DFT results

| compound | functional | remark | electron injection barrier [eV] | hole injection barrier [eV] |
|---|---|---|---|---|
| tetragonal Cu2ZnSiTe4(001) contacted by cubic LaMg2(100) | r2SCAN+rVV10 with HSE06 band edges | this method failed a lab check: a barrier's change between two metals on one substrate | 0.52 | 0.35 |